monoclinic K₂CuFe(CN)₆ (C2/m, monoclinic)
functional: r²SCAN
convex hull distance ΔE_hull: 158 meV per atom
atomization energy per atom: 5.34 eV/atom
ρ: 2.35 g/cm³

monoclinic W₂MoS₆ (Cm, monoclinic)
functional: HSE06+D3(BJ)
theoretical bandgap: 1.29 eV

Cu2Ga2STe3 (C2), +2% biaxial strain in the (001) plane, other dimensions held
functional: r²SCAN
min. optical phonon freq. at Γ (imag. as negative): 65.09 cm-1

rhombohedral SnSe₂ (R3̄m, rhombohedral), at 300 K
functional: r2SCAN+rVV10
3rd-order/2nd-order force ratio in percent for thermal displacements with classical statistics: 17
100 × τ_4ph⁻¹/τ_total⁻¹ for heat-carrying modes: 5
100 × κC/(κP + κC): 1

hexagonal Hf₂PbC (P6₃/mmc, hexagonal)
functional: r²SCAN
zz component of the C electric-field-gradient tensor in its principal axis system: 0.10 ×10²¹ V/m²
EFG asymmetry parameter η at the C site: 0.00

Fe(110) on Ta3N5(110) (pseudobrookite structure)
functional: r2SCAN+rVV10
remark: this method failed its lab check
ideal work of separation: 2.50 J m-2
adhesion energy Wad (capped at twice the metal's surface energy): 2.50 J m-2
wetting angle: 97 degrees

Ca3TaN3 (Cmcm)
functional: r²SCAN
remark: doubtful
directionally averaged hole effective mass (harmonic mean): 0.533 m_e

ZrZnGe (I4/mmm)
functional: r²SCAN
shear modulus: 62.2 GPa
Young's modulus (Y): 159 GPa
ν: 0.28
ρ: 7.31 g/cm³
bulk modulus under hydrostatic loading: 118 GPa
elastic anisotropy (universal index): 0.76

cubic HoCu₄Ag (F4̄3m, cubic)
functional: r²SCAN
ΔEf: -0.25 eV/atom

triclinic Rb₂TlCu₂Cl₆ (P1̄, triclinic)
functional: r2SCAN+rVV10
density of states at the Fermi level with spin-orbit coupling: 0.46 per eV per atom

triclinic C₁₈H₂₈CuF₂N₄O₆ (P1̄, triclinic)
functional: r2SCAN+rVV10
shortest N–Cu distance: 2.01 Å

ErCu2Ga2 (P4/nmm)
functional: r²SCAN
electrical resistivity due to phonon scattering at room temperature in the direction of highest conductivity (r²SCAN plus any spin-orbit coupling correction): 14.71 μΩ-cm

tetragonal Tl₂HgSnSe₄ (I4̄2m, tetragonal), free carriers (electrons)
functional: r2SCAN+SOC
remark: The undoped crystal's own electrons and holes change the coefficient by 10 μV/K or more up to 10¹⁸ per cm³ at 900 K, and the second set's often at heavier doping and lower temperature too. Those values hang on the gap, and on giving electrons and holes the same relaxation time. r2SCAN usually makes a gap too narrow. HSE06 gives these bands a gap of 0.91 eV
thermoelectric power at 900 K and a carrier density of 1e+18 cm⁻³: -395 uV/K
thermoelectric power at 900 K and a carrier density of 1e+19 cm⁻³: -454 uV/K
thermoelectric power at 900 K and a carrier density of 1e+20 cm⁻³: -266 uV/K
thermoelectric power at 900 K and a carrier density of 1e+21 cm⁻³: -96 uV/K

rhombohedral Sb₂TeSe₂ (R3m, rhombohedral), antisite selenium on the tellurium sublattice (SeTe), in the growth that favours it most
functional: r2SCAN+rVV10 with HSE06 band edges
defect formation energy ΔHD,q (q = 0, EF = EV): 0.10 eV

tetragonal CoS (P4/nmm, tetragonal)
functional: r2SCAN+SOC
orbital magnetic moment of sulfur with spins along c: 0.003 μB
S orbital moment for magnetization along the a axis: 0.002 μB

rhombohedral TlSmSe₂ (R3̄m, rhombohedral), at 300 K
functional: r2SCAN+rVV10
lattice thermal conductivity along the a axis: 1.7 W/mK
κL along b: 1.7 W/mK
c-axis phonon thermal conductivity kph: 1.3 W/mK

monoclinic AgGe₂AsSe₆ (C2/c, monoclinic), at 300 K
functional: r2SCAN+rVV10
phonon frequency at which cumulative κ_lat reaches 50% of the total: 32 cm-1
phonon frequency at which cumulative κ_lat reaches 90% of the total: 164 cm-1

Hf₂Ge (112)/TiS₃ (101̄) interface
functional: r2SCAN+rVV10 with HSE06 band edges
remark: this method failed a lab check: a barrier's change between two metals on one substrate
Schottky barrier height for electrons: 0.20 eV
Schottky barrier height for holes: 0.88 eV

(113) tetragonal Ni₅Pt₃ surface (P4/mmm, tetragonal)
functional: r²SCAN
WF: 4.81 eV

trigonal CsRbThCl₆ (P3̄1c, trigonal)
functional: r2SCAN+rVV10
zz component of the Cs electric-field-gradient tensor in its principal axis system: 5.55 ×10²¹ V/m²
EFG asymmetry parameter η at the Cs site: 0.00
magnitude of the Cs quadrupole coupling constant: 0.460 MHz
highest zero-field quadrupole resonance frequency of the Cs nuclei: 0.099 MHz
zz component of the Rb electric-field-gradient tensor in its principal axis system: 2.15 ×10²¹ V/m²
EFG asymmetry parameter η at the Rb site: 0.00

trigonal RbCaBiBr₆ (P312, trigonal)
functional: r2SCAN+rVV10
single-crystal elastic constant C11: 27.8 GPa
single-crystal elastic constant C12: 17.1 GPa
single-crystal elastic constant C13: 10.3 GPa
single-crystal elastic constant C33: 12.4 GPa
single-crystal elastic constant C44: 6.3 GPa
single-crystal elastic constant C15: -3.3 GPa

monoclinic Na₃YbF₇ (Cm, monoclinic)
functional: r²SCAN
⟨V_Bader⟩(Na): 8.4 Å3
⟨V_Bader⟩(Yb): 11.1 Å3
⟨V_Bader⟩(F): 16.0 Å3

orthorhombic NbOF₃ (Cmcm, orthorhombic), free carriers (electrons)
functional: r2SCAN+SOC
maximum power factor divided by relaxation time at room temperature: 14 ×10¹⁰ W/(m K² s)
maximum power factor divided by relaxation time at 600 K: 29 ×10¹⁰ W/(m K² s)
maximum power factor divided by relaxation time at 900 K: 42 ×10¹⁰ W/(m K² s)

hexagonal Sc₂InSe (P6₃/mmc, hexagonal)
functional: r²SCAN
remark: metallic, and in good metals electrons carry most of the heat
B/G ratio: 1.74
longitudinal sound velocity vL: 5.01 km/s
transverse wave speed cT: 2.85 km/s
average sound velocity: 3.17 km/s
Debye temperature θD: 334 K
minimum phonon thermal conductivity: 0.75 W/mK